Computed values

r²SCAN predicts that Al2GeS(110) surface in I-42d (9.9 Å film) has a surface ionization potential (IP) of 5.19 eV.

HSE06 gives the oxygen vacancy in YAlTeO6 in P-31c (remark: further charges may be stable) a charge-state transition level (+/2+) referenced to the VBM of 2.24 eV, a charge-state transition level (+/2+) under the CBM of 3.39 eV, a charge-state transition level (0/+) referenced to the VBM of 2.37 eV and a charge-state transition level (0/+) under the CBM of 3.27 eV.

HSE06 predicts that a (0001) slab of CoNi3Cu2 (about 12 Å thick, with Pt for the outermost Ni) (remark: doubtful: the run may have ended in a false, metastable or unconverged electronic or spin state) has a DOS near EF (about ±0.2 eV) of 0.277 states/eV per atom, a spin polarisation near the Fermi level of -4.58 % and a largest atomic spin magnetic moment of 2.305 Bohr magnetons.

HSE06, as a correction to r2SCAN+rVV10 gives the (110) surface of LiSi2N3 in Cmc21 a surface IP (HSE06) of 6.31 eV and an EA (HSE06, most stable surface) of -0.19 eV.